DFT results

HfNbRu2 in Pmma by r2SCAN -> magnetisation μ$_{0M}$ 0.059 T, spin polarization P at the Fermi energy 46 %
orthorhombic Ti$_6$Fe$_5$Ir in Cmmm, No. 65 by r2SCAN -> magnetisation μ$_{0M}$ 0.095 T, spin polarization P at the Fermi energy 32 %